r2SCAN predicts that SnSi3 (Imm2) has a volume of the unit cell of 374.2 Å³ and a number of atoms in the cell of 16.
r2SCAN predicts that rhombohedral Sc2BiTe2 (#166) has a volume of the unit cell (hexagonal axes, 15 atoms) of 466.2 Å³.
HSE06 predicts that MgAlNO (Pmc21) has a volume of the unit cell of 88.57 Å³ and a number of formula units Z of 2.
r2SCANh gives Ca7PbTi16O40 (Fmm2) a volume of the unit cell (Z = 4) of 3290 Å³.
r2SCAN gives trigonal Sn2GeO6 (#150) a volume of the unit cell (27 atoms) of 296.5 Å³.
r2SCAN+D4 predicts that SiSe (Cmc21) has a volume of the unit cell (Z = 4) of 196.9 Å³.
SevenNet-0 (machine-learned potential) gives trigonal BiMgCsBr6 (#149) a volume of the unit cell of 378.2 Å³ and a number of atoms in the cell of 9.
PBEsol gives tetragonal SnAl2Ti5 (#139) a volume of the unit cell (Z = 2) of 265.4 Å³ and a volume per atom of 16.59 Å³.